Simulation summary

* Ag₄ZnIn₂ (space group C2/m): r2SCAN+D3(BJ)-ATM unit cell volume 265.6 Å³, number of formula units Z 2
* Y₂CuAgO₄ (space group P6̄m2): r2SCAN meta-GGA unit cell volume (Z = 1) 127.3 Å³
* Ag₃BiSe₄ (space group I4̄2m): DFT-LDA unit cell volume 422.0 Å³, number of formula units Z 2, volume per atom 26.37 Å³
* hexagonal boron nitride: rev-vdW-DF2 unit cell volume (Z = 2) 35.48 Å³, volume per atom 8.870 Å³
* HfZr3V4Sn4 (space group Amm2): SevenNet-0 (machine-learned potential) (remark: doubtful: it relaxed to a cell whose proportions differ from the given one's by over 8%) unit cell volume (24 atoms) 490.5 Å³
* bismuth oxyfluoride (space group R3̄m): DFT-LDA unit cell volume (hexagonal axes) 270.1 Å³, number of atoms in the cell 18
* NbIrGa (space group P6̄2m): SG4 unit cell volume (9 atoms) 137.0 Å³
* Cu₂HgSiSe₃S (space group Cm): HSE06 hybrid DFT unit cell volume 351.0 Å³, number of atoms in the cell 16
* ZrTiS4 (space group P2/m): rev-vdW-DF2 unit cell volume 124.1 Å³, number of atoms in the cell 6
* (C₃H₆O)(Br₂) (space group C2/c): r2SCAN+D4 unit cell volume 636.5 Å³, number of formula units Z 4, volume per atom 13.26 Å³
* CV₂ (space group P3̄m1): r2SCAN-L unit cell volume (3 atoms) 32.51 Å³
* Ti₅Pt₃ (space group P4̄m2): PET-MAD-S 1.6 (machine-learned potential) unit cell volume 124.7 Å³, number of formula units Z 1
* orthorhombic gadolinium indate: r2SCAN meta-GGA unit cell volume 264.0 Å³, number of formula units Z 4
* BaRh2Zn3 (space group P6/mmm): r2SCAN meta-GGA unit cell volume 113.2 Å³, number of formula units Z 1, volume per atom 18.87 Å³
* ordered SrBr₁.₇₅Cl₀.₂₅ (space group Pm): HSE06 hybrid DFT unit cell volume 423.6 Å³, number of atoms in the cell 12
* MnCoGe (space group Pnma): r2SCAN meta-GGA unit cell volume 155.8 Å³, number of atoms in the cell 12